DFT results

1. La2V2N5 [C2/m]: r²SCAN states at the Fermi level per eV per atom of its element (La 5d) 0.21, states at the Fermi level per eV per atom of its element (La 4f) 0.045, states at the Fermi level per eV per atom of its element (V 3d) 0.79, states at the Fermi level per eV per atom of its element (N 2p) 0.12